First-principles data

At the an estimate of Ce³⁺'s light (r2SCAN+U ΔSCF and a learned potential's force constants, scaled to measurement) level, NaY(PO4)F [C2/m] shows an estimated photon energy of 5d → 4f emission from trivalent cerium of 3.90 eV.
According to an estimate of Ce³⁺'s light (r2SCAN+U ΔSCF and a learned potential's force constants, scaled to measurement), Lu₂SCl₄ [#2] has an estimated photon energy of 5d → 4f emission from trivalent cerium of 3.03 eV.